Computed values

With r²SCANh, we obtain for MoBa12Na15As16 in P1 (remark: the magnetic order is undecided) a magnetic moment of 1.00 μB per formula unit.
With r²SCAN+U, we obtain for PaCo2TlO6 in Cmcm a magnetic moment of 0.00 μB per formula unit.
With PBE, we obtain for Ga10Co2OsSc2 in P4/mbm a magnetic moment of 0.00 μB per formula unit.
With r²SCAN, we obtain for In5TiSc6 in Cmmm a magnetic moment of 3.63 μB per formula unit.
Calculations on AlThGe in P63/mmc with PBEsol yield a magnetic moment of 0.00 μB per formula unit.
With r²SCAN, we obtain for In5IrBa in P4/mmm a magnetic moment of 0.00 μB per formula unit.
Calculations on SnPd2Lu2 in P4/mbm with r²SCAN yield a magnetic moment of 0.00 μB per formula unit.
With r²SCAN+rVV10, we obtain for GeTa4S8 in P63/mmc a magnetic moment of 0.00 μB per formula unit.
With PBE, we obtain for Ni5Pt2Fe3 in C2/m (remark: another spin order may be lower) a magnetic moment of 12.04 μB per formula unit.
Calculations on Na2Mg5InSn2 in P63/mmc with r²SCAN yield a magnetic moment of 0.00 μB per formula unit.
Calculations on Cu10Ni3Co in C2 with HISS (remark: another spin order may be lower) yield a magnetic moment of 2.09 μB per formula unit.
Calculations on Cr7Zn2Se3S6 in P-31m with r²SCAN (remark: the magnetic order is undecided) yield a magnetic moment of 0.00 μB per formula unit.
Calculations on Nb2HfP in I-4 with r²SCAN yield a magnetic moment of 0.00 μB per formula unit.
Calculations on Ni3Sc2P4 in P-4m2 with r²SCAN yield a magnetic moment of 0.00 μB per formula unit.
With PBEsol, we obtain for Sn2GaMn6Si3 in Cmmm (remark: another spin order may be lower) a magnetic moment of 9.13 μB per formula unit.
Calculations on GaFe4S8 in F-43m with PBEsol yield a magnetic moment of 0.00 μB per formula unit.
Calculations on InSr2 in I4/mmm with r²SCAN yield a magnetic moment of 0.00 μB per formula unit.
With HSE06+D3, we obtain for AlHg2AgSe4 in I-42m a magnetic moment of 0.00 μB per formula unit.
Calculations on Ti3HfK4Te8 in R-3m with r²SCAN (remark: the magnetic order is undecided) yield a magnetic moment of 4.0 μB per formula unit.
Calculations on FeTl2GeTe4 in I-42m with PBEsol (remark: another spin order may be lower) yield a magnetic moment of 4.0 μB per formula unit.
Calculations on TlSbTe2 in P-3m1 with r²SCAN+rVV10 yield a magnetic moment of 0.00 μB per formula unit.
With r²SCAN+rVV10, we obtain for Sn2HfSeS5 in P3m1 a magnetic moment of 0.00 μB per formula unit.
With r²SCAN+rVV10, we obtain for WCl3 in R-3 a magnetic moment of 0.00 μB per formula unit.
With r²SCAN, we obtain for BaFe2HfO6 in P4/mmm (remark: another spin order may be lower) a magnetic moment of 7.82 μB per formula unit.
Calculations on VK2Br3F in Immm with r²SCAN+D3(BJ)-ATM (remark: not the ground state) yield a magnetic moment of 3.00 μB per formula unit.
Calculations on PuLi3Se3 in R-3 with r²SCAN yield a magnetic moment of 0.00 μB per formula unit.
With r²SCAN, we obtain for PdCuBi2O6 in P21/c a magnetic moment of 0.00 μB per formula unit.
Calculations on CoTa4As in P4/nbm with r²SCAN+rVV10 (remark: the magnetic order is undecided) yield a magnetic moment of 0.00 μB per formula unit.
Calculations on ZnNaCsTe2 in C2/c with r²SCAN+rVV10 yield a magnetic moment of 0.00 μB per formula unit.
With r²SCAN, we obtain for Rh3Zr5 in P63/mcm a magnetic moment of 0.00 μB per formula unit.
Calculations on Mg5Pd4Fe in P4/mmm with r²SCAN+SOC (remark: another spin order may be lower) yield a magnetic moment of 2.75 μB per formula unit.
Calculations on HfSrCs2O4 in Pc with r²SCAN yield a magnetic moment of 0.00 μB per formula unit.